Computed values

[rVV10] C2H10N2O5 (P21212): cell volume V (38 atoms) = 307.3 Å³, volume per atom = 8.087 Å³
[hybrid DFT (HSE06)] NaGaGe (P6₃/mmc): unit cell volume (Z = 2) = 143.4 Å³, volume per atom = 23.89 Å³